Compound	Symmetry	Theory	Conventional cell volume [Å³]	Number of atoms in the cell
In2C3N6	C2/m	optB88-vdW	264.2	22